First-principles data

formula	symmetry	method	result
ScRh5	P6/mmm	MACE-MPA-0 (machine-learned potential)	unit-cell volume 99.81 Å³; number of formula units Z 1
CrVTe4	P21/c	r²SCAN+rVV10	unit-cell volume 1522 Å³; number of atoms in the cell 60
Nb2W3Mo4	P-3m1	r2SCAN	unit-cell volume 145.4 Å³; number of formula units Z 1
Mo2Ta3NbAl2C6	Pm	PET-MAD-S 1.6 (machine-learned potential)	unit-cell volume 161.3 Å³; number of formula units Z 1
Ge3Si11	R3m	HSE06	unit-cell volume (hexagonal axes, 42 atoms) 867.1 Å³; volume per atom 20.64 Å³
AcFeO3	R-3c	HSE06	unit-cell volume (hexagonal axes, 30 atoms) 376.8 Å³
PbGe2F6	C2/m	r2SCAN	unit-cell volume (Z = 2) 305.0 Å³; volume per atom 16.94 Å³
Ca3Rh	Pnma	r2SCAN	unit-cell volume (Z = 4) 474.5 Å³
RuCo2CuAl4	I4/mmm	r²SCAN+rVV10	unit-cell volume (16 atoms) 193.7 Å³; volume per atom 12.11 Å³
CaZn6Ge2	P4/mmm	r2SCAN	unit-cell volume 152.5 Å³; number of atoms in the cell 9
Pb5Sb2Te5	P3m1	r²SCAN+rVV10	unit-cell volume (Z = 1) 404.5 Å³
cubic SrNbO3	-	LDA	unit-cell volume (Z = 1) 63.66 Å³; volume per atom 12.73 Å³